Crystal, Space group, Theory, Spacing between the uppermost valence band and the next one of like spin [eV]
LaFeGe2O7, P21/c, r2SCAN+U, 0.00
MgHfV₂O₆, P1, r2SCAN+U, 0.03
KPbPdF6, Imma, r²SCAN, 0.00
Na₄Sc₃NpS₈, R3̄m, r²SCAN, 0.00